Calculated properties

[rev-vdW-DF2] trigonal W2TaS2Se2Te2 (P3m1): cell volume V (Z = 1) = 197.1 Å³
[r²SCAN] orthorhombic TaNiSi (Pnma): volume of the unit cell (12 atoms) = 158.9 Å³
[PET-OMat-S (machine-learned potential)] hexagonal Sn2CGe (P63mc): volume of the unit cell (Z = 2) = 182.3 Å³, volume per atom = 22.79 Å³
[r²SCAN] AgPAsN (C2): cell volume = 266.8 Å³, number of formula units Z = 4, volume per atom = 16.67 Å³
[SevenNet-0 (machine-learned potential)] K2SBr3Cl3 (Fmm2) (remark: doubtful: it relaxed to a cell whose proportions differ from the given one's by over 8%): cell volume = 1088 Å³, number of formula units Z = 4
[r2SCAN+rVV10] trigonal CuSb2 (P-3m1): cell volume V (3 atoms) = 67.44 Å³
[MACE-MPA-0 (machine-learned potential)] hexagonal RbPuCO5 (P63/mmc): volume of the conventional unit cell (Z = 2) = 263.8 Å³
[PBE] rhombohedral In3Ga3AlAs7 (R3m): cell volume (hexagonal axes, Z = 3) = 1101 Å³